Formula, Space group, Theory, Result
trigonal C2Si, P3m1, CHGNet 0.3.0 (machine-learned potential), volume of the unit cell (Z = 2) 52.12 Å³
LuGeTaO6, P312, DFT-HSE06, volume of the unit cell (9 atoms) 106.7 Å³